Computed values

cubic manganese cobalt silicide (Mn₃CoSi) in P2₁3, cubic by DFT-r2SCAN => saturation magnetic polarisation J_s 0.64 T, spin polarization ratio at the Fermi level -27 %